DFT results

With r²SCAN, we obtain for Sc3P2Te [P63/mmc] an electron phonon coupling lambda of 0.13, a three lowest branches share of lambda of 4 %, a superconducting temperature of 0.00 K, a superconducting temperature anisotropic of 0.00 K, a Sommerfeld coefficient with phonon enhancement of 4.3 mJ/(K² mol of formula units) and a states of both spins at Fermi level of 0.27 per eV per atom.